DFT results

Calculations on KB2PO6 [Cc] with r²SCAN+rVV10 yield a magnetic moment of 0.00 Bohr magnetons per atom.
With DFT-r2SCAN, we obtain for monoclinic Ag1 Hf2 O6 Sc1 [C2/m] a magnetic moment of 0.00 Bohr magnetons per atom.
With r²SCAN+rVV10, we obtain for PbSnF4 [Pmmn] a magnetic moment of 0.00 Bohr magnetons per atom.
With DFT-PBE, we obtain for orthorhombic Al3 Ru2 Ti3 [Pmm2] (+0.8% uniaxial strain parallel to [100]) a magnetic moment of 0.08 Bohr magnetons per atom.